Computed values

Within hybrid DFT (HSE06), ScSiTe3 (space group P-31m) is found to have a calculated monolayer bandgap E<sub>g</sub> of 1.35 eV.
C<sub>5</sub>H<sub>2</sub>N<sub>2</sub>O<sub>6</sub>U (space group C2/c) was studied in hybrid DFT (HSE06), where its calculated monolayer bandgap E<sub>g</sub> equals 3.82 eV.
Within r²SCAN+rVV10, NbS2 (space group R3m) (layer: kind 2 of 3) is found to have a calculated monolayer bandgap E<sub>g</sub> of 0.00 eV.
C<sub>22</sub>H<sub>18</sub>CuN<sub>2</sub>O<sub>18</sub>Yb<sub>2</sub> (space group P-1) was studied in r²SCAN+rVV10, where its calculated monolayer bandgap E<sub>g</sub> equals 0.44 eV, its calculated smallest monolayer direct gap within a single spin channel equals 0.45 eV and its calculated monolayer bandgap with SOC equals 0.49 eV.
CaCo2Mn4O12 (space group C2) was studied in hybrid DFT (HSE06), where its calculated monolayer bandgap E<sub>g</sub> equals 3.72 eV.
ZrP<sub>2</sub>S<sub>6</sub> (space group R3) was studied in r²SCAN+rVV10, where its calculated monolayer bandgap E<sub>g</sub> equals 2.31 eV and its calculated minimum vertical band gap of the free-standing layer equals 2.36 eV.